Simulation summary

When PbCuAsO₄ (P1̄) is calculated with r2SCANh, the cell volume is 215.9 Å³, the number of formula units Z is 2 and the volume per atom is 15.42 Å³.

We ran DFT (PBE) on wurtzite mercury sulfide (P6₃mc) and found that its cell volume (Z = 2) is 108.0 Å³.

We ran DFT (r2SCAN) on Ca₅VO₆ (C2/m) and found that its cell volume is 312.2 Å³ and its number of formula units Z is 2.

We ran rVV10 on PbZnSe2 (P63mc) and found that its cell volume (Z = 2) is 226.4 Å³ and its volume per atom is 28.30 Å³.

When SrAu4P2 (R-3m) is calculated with DFT (r2SCAN), the cell volume (hexagonal axes) is 420.7 Å³ and the number of formula units Z is 3.

When ZrSSe (P3m1) is calculated with PBE+D3(BJ), the cell volume is 68.84 Å³ and the number of atoms in the cell is 3.

When ScBiO₃ (R32) is calculated with DFT (PBE), the cell volume (hexagonal axes, Z = 6) is 430.4 Å³.

We ran DFT (PBE) on NaLiNbO2 (P3m1) and found that its cell volume is 64.66 Å³ and its number of formula units Z is 1.

We ran HSE06+D3 on ZnS₂C₂O₆F₆ (R3̄) and found that its cell volume (hexagonal axes, Z = 3) is 661.3 Å³.

When Zr₃GaC (Cmcm) is calculated with MACE-MPA-0 (machine-learned potential), the cell volume is 349.6 Å³ and the number of atoms in the cell is 20.

We ran HSEsol on Mn3Ga2Si (Cmmm) (remark: doubtful) and found that its cell volume (Z = 2) is 173.0 Å³.

When TiPtAu (P4/nmm) is calculated with PET-MAD-S 1.6 (machine-learned potential), the cell volume (6 atoms) is 97.92 Å³ and the volume per atom is 16.32 Å³.

When Hf3Zr3PtNi (R3) is calculated with DFT (r2SCAN), the cell volume (hexagonal axes, Z = 3) is 467.7 Å³.

We ran HISS on Sn₂GeSi₅ (P3m1) and found that its cell volume is 187.8 Å³ and its number of formula units Z is 1.

We ran r2SCAN+rVV10 on CuAu₅Se₃ (P1̄) and found that its cell volume is 1475 Å³ and its number of atoms in the cell is 72.

When MgPt₆Al (P4/mmm) is calculated with DFT (r2SCAN), the cell volume (Z = 1) is 119.4 Å³.

When Nb (niobium) (Im3̄m) is calculated with optB86b-vdW, the cell volume (2 atoms) is 36.05 Å³ and the volume per atom is 18.03 Å³.

When Sn₃O₂ (P4/nmm) is calculated with r2SCAN+rVV10, the cell volume (Z = 2) is 194.2 Å³.

When TaMoC₂ (P6̄m2) is calculated with SevenNet-l3i5 (machine-learned potential), the cell volume (4 atoms) is 43.91 Å³.

When IrNO₂F₆ (Cmmm) is calculated with r2SCAN+D3(BJ), the cell volume is 251.0 Å³ and the number of atoms in the cell is 20.

We ran DFT (LDA) on ordered Cd₀.₅Zn₀.₅Se (P3m1) and found that its cell volume (4 atoms) is 96.56 Å³ and its volume per atom is 24.14 Å³.

We ran DFT (r2SCAN) on Hg₂MoO₄ (mercurous molybdate) (C2/c) and found that its cell volume (Z = 4) is 560.0 Å³ and its volume per atom is 20.00 Å³.

When Y₂LuGaN (P4/mmm) is calculated with DFT (r2SCAN), the cell volume is 102.9 Å³ and the number of atoms in the cell is 5.

We ran DFT (r2SCAN) on ScZrFeCo (F4̄3m) and found that its cell volume is 253.3 Å³ and its number of formula units Z is 4.